{"compound": "lanthanum titanium tantalum oxide LaTiTaO6", "space_group": "P-31c", "method": "DFT-r2SCAN", "total spin moment per formula unit [μB]": 0.00}
{"compound": "Eu2Pt", "space_group": "Fm-3m", "method": "DFT-r2SCAN", "remark": "another spin order may be lower", "magnetic moment per formula unit [μB]": 14.17}
{"compound": "uranium zirconium nitride UZr4N5", "space_group": "I4/m", "method": "DFT-r2SCAN", "magnetic moment [μB/formula unit]": 0.00}
{"compound": "CoNi2RhAl4", "space_group": "P4/mmm", "method": "DFT-PBEsol", "remark": "another spin order may be lower", "magnetic moment [μB per formula unit]": 0.51}
{"compound": "Co4RhO5(OH)5", "space_group": "P21", "method": "r2SCAN+U+rVV10", "net moment [μB/formula unit]": 0.00}
{"compound": "Nb2Co2Ga", "space_group": "P4/mbm", "method": "DFT-r2SCAN", "net magnetic moment [μB per formula unit]": 0.00}
{"compound": "magnesium molybdenum oxide Mg4Mo3O13", "space_group": "I-42m", "method": "DFT-PBE", "magnetic moment [μB per formula unit]": 0.00}
{"compound": "Y-In compound Y5In", "space_group": "P4/mmm", "method": "DFT-r2SCAN", "total magnetic moment [μB/formula unit]": 0.00}
{"compound": "beryllium aluminum carbide Be5AlC3", "space_group": "R-3m", "method": "DFT-r2SCAN", "net moment per formula unit [μB]": 0.00}
{"compound": "Gd-Ag-Au compound Gd2AgAu2", "space_group": "Immm", "method": "DFT-r2SCAN", "total magnetic moment per formula unit [μ_B]": 15.24}
{"compound": "NaLi11Cu6Sn5Ge", "space_group": "P3m1", "method": "DFT-r2SCAN", "magnetic moment per formula unit [μB]": 0.00}
{"compound": "Hf4AlC2", "space_group": "Cmcm", "method": "DFT-PBEsol", "net moment [μB/formula unit]": 0.00}
{"compound": "tungsten iridium boride W2IrB6", "space_group": "Cmcm", "method": "DFT-PBE", "magnetic moment [μB/formula unit]": 0.00}
{"compound": "rubidium chromium telluride RbCrTe2", "space_group": "R3m", "method": "r2SCAN+rVV10", "remark": "the magnetic order is undecided", "total spin moment per formula unit [μB]": 3.0}
{"compound": "Ca-Sc-Bi compound CaScBi", "space_group": "P4/nmm", "method": "DFT-r2SCAN", "total magnetic moment [μB/formula unit]": 0.00}
{"compound": "Co7Ni3", "space_group": "C2/m", "method": "DFT-PBEsol", "remark": "another spin order may be lower", "total magnetization [μB per formula unit]": 13.33}